Simulation summary

[PBEsol+DMFT] CrCo3 (P63/mmc): coefficient of the T-linear term in the electronic heat capacity = 18.320 mJ/(mol K²)
[DFT-r2SCAN] lithium gadolinium tetraphosphate (LiGdP4O12) (C2/c): heat capacity C_v at 50 K = 43 J/(mol K), heat capacity C_v at 100 K = 110 J/(mol K), heat capacity C_v at 200 K = 214 J/(mol K), heat capacity C_v at 298 K = 281 J/(mol K), heat capacity C_v at 600 K = 380 J/(mol K), heat capacity C_v at 1000 K = 419 J/(mol K)
[DFT-r2SCAN] rock-salt titanium carbide (TiC): S_vib(50 K) = 0.2 J/(mol K), S_vib(100 K) = 2.6 J/(mol K), S_vib(200 K) = 13.0 J/(mol K), S_vib(298 K) = 24.6 J/(mol K), S_vib(600 K) = 52.6 J/(mol K), S_vib(1000 K) = 76.6 J/(mol K) [measured: standard entropy 24.23 J/(mol K) (298 K)]
[r2SCAN, harmonic, at constant volume] C1 Hf2 N1 (R-3m): r²SCAN-calculated harmonic lattice heat capacity C_v at 298 K = 77.2 J/(mol K)